Simulation summary

With AM05, we obtain for K₂AgVTe₄ in Fddd, No. 70 a volume of the conventional unit cell (Z = 8) of 2200 Å³.
Calculations on Au2Cu in Cmmm with EAM (force field) yield a unit-cell volume (Z = 4) of 178.5 Å³.
With PET-MAD-S 1.6 (machine-learned potential), we obtain for Rb3Sc3TeSe5 in Cm a volume of the unit cell of 688.2 Å³ and a number of formula units Z of 2.
Calculations on Hf₃CoGa₃ in C2/m, No. 12 with PET-OMat-S (machine-learned potential) yield a cell volume V (Z = 4) of 489.7 Å³.
Calculations on CsCdIBr₂ in P4/mmm, No. 123 with GGA-PBEsol yield a cell volume V of 178.1 Å³ and a number of formula units Z of 1.
Calculations on HgCu₇ in Fm3̄m, No. 225 with MACE-MPA-0 (machine-learned potential) yield a unit cell volume (Z = 4) of 423.8 Å³ and a volume per atom of 13.24 Å³.
With r²SCAN, we obtain for Lu₂WO₆ in P2/c, No. 13 a volume of the unit cell (Z = 4) of 429.1 Å³.
With GGA-PBE, we obtain for CsGdZnTe₃ in Cmcm, No. 63 a unit cell volume (Z = 4) of 916.6 Å³.
Calculations on Mn₃Ni₂ in P4/mmm, No. 123 with GGA-PBEsol (remark: doubtful) yield a cell volume V (10 atoms) of 116.0 Å³ and a volume per atom of 11.60 Å³.
With r²SCAN, we obtain for Sr₂MgIn₂N₄ in C2/m, No. 12 a unit cell volume (36 atoms) of 595.4 Å³ and a volume per atom of 16.54 Å³.
Calculations on CdSnAsSb in I2₁2₁2₁, No. 24 with GGA-PBEsol yield a unit cell volume of 495.8 Å³ and a number of atoms in the cell of 16.
Calculations on In₂Ga₃SbAs₄ in R3m, No. 160 with SG4 yield a volume of the unit cell (hexagonal axes) of 778.4 Å³, a number of formula units Z of 3 and a volume per atom of 25.95 Å³.